TaFeIr2 [I-4m2, no. 119] by HSE12s (remark: not the ground state) => unit cell volume (Z = 2) 117.9 Å³
C6H4Cl3NO2S [P21/c, no. 14] by r²SCAN+rVV10 => unit cell volume (68 atoms) 912.6 Å³
Cu4NiSi2S7 [P1, no. 1] by r2SCAN => unit-cell volume 243.3 Å³, number of formula units Z 1
MgPd2Ag [Fm-3m, no. 225] by HSE06 => volume of the conventional unit cell 256.5 Å³, number of formula units Z 4, volume per atom 16.03 Å³
Sr2TiRuO6 [P4/mmm, no. 123] by r2SCAN (remark: doubtful) => volume of the conventional unit cell (Z = 1) 120.4 Å³
thallium arsenic selenide (Tl3AsSe3) [R3m, no. 160] by r2SCAN => unit cell volume (hexagonal axes, 21 atoms) 633.0 Å³
CaLaAlO4 [I4mm, no. 107] by PBEsol => volume of the unit cell (14 atoms) 167.1 Å³
LiAg [P4/mmm, no. 123] by LAK => unit cell volume 34.39 Å³, number of formula units Z 1, volume per atom 17.19 Å³
SnSiO4 [I-4, no. 82] by LDA => volume of the conventional unit cell (12 atoms) 205.1 Å³
Si5C4Ge [Imm2, no. 44] by PBEsol => volume of the conventional unit cell 236.3 Å³, number of formula units Z 2, volume per atom 11.82 Å³
Ga8B4AsPSb10 [Cm] by PET-OMAD-S (machine-learned potential) => unit cell volume (48 atoms) 1125 Å³, volume per atom 23.43 Å³
HgAu2S4 [P-1, no. 2] by r²SCAN+rVV10 => cell volume (7 atoms) 158.0 Å³, volume per atom 22.57 Å³
hexagonal Gd2O3 [P-3m1] by SevenNet-0+D3(BJ) (machine-learned potential) => volume of the conventional unit cell 70.53 Å³, number of formula units Z 1
Mn2Ir5AlB2 [P4/mbm, no. 127] by PBE => unit cell volume 257.2 Å³, number of atoms in the cell 20
LuY2H4 [R-3m, no. 166] by r2SCAN => unit cell volume (hexagonal axes, Z = 3) 303.2 Å³, volume per atom 14.44 Å³
HfRu8Si7 [Pm-3m, no. 221] by revTPSS => unit cell volume (Z = 1) 205.4 Å³
Ba5Pd2 [C2/c, no. 15] by r2SCAN => unit cell volume 1203 Å³, number of formula units Z 4
beta-brass (CuZn) by SCAN => unit-cell volume 24.55 Å³, number of formula units Z 1
GeSnN2 [R-3m] by LDA => unit-cell volume (hexagonal axes) 149.9 Å³, number of formula units Z 3
Rb2LiAlF6 [P-3m1, no. 164] by r²SCAN0 => cell volume (Z = 3) 394.2 Å³
Mg2Sb2O7 [C2/m] by r2SCAN => volume of the conventional unit cell 299.9 Å³, number of formula units Z 2
BaTeO2(SO4) [P-421m, no. 113] by r2SCAN => unit cell volume (18 atoms) 303.3 Å³, volume per atom 16.85 Å³
AlTiTaO6 [P42nm, no. 102] by r2SCAN => unit-cell volume (Z = 2) 185.6 Å³
CaFe2As2 [I4/mmm] by r²SCAN+rVV10 => unit cell volume 182.6 Å³, number of formula units Z 2, volume per atom 18.26 Å³
SmBiW2O9 [Pnma] by PBE0 => cell volume V 737.9 Å³, number of formula units Z 4
PbAl2S4 [P4/nbm] by r2SCAN => unit-cell volume (14 atoms) 326.3 Å³
TiCo6Ga5 [Cmmm] by r2SCAN => cell volume V (24 atoms) 285.1 Å³, volume per atom 11.88 Å³
In2Ga2S3Se [Cm, no. 8] by rev-vdW-DF2 => conventional cell volume 400.6 Å³, number of formula units Z 2
Ta2MnAl3 [R-3m, no. 166] by r2SCAN => unit cell volume (hexagonal axes, Z = 3) 274.0 Å³
O1-nickel(IV) oxide [P-3m1, no. 164] by LDA (remark: doubtful: it relaxed to a cell whose proportions differ from the given one's by over 8%) => unit cell volume 26.95 Å³, number of formula units Z 1
RuGa2 [Fddd] by r2SCAN => cell volume 337.0 Å³, number of formula units Z 8
ZnSnO2 [P4/nmm, no. 129] by rVV10 => unit-cell volume 125.5 Å³, number of atoms in the cell 8, volume per atom 15.69 Å³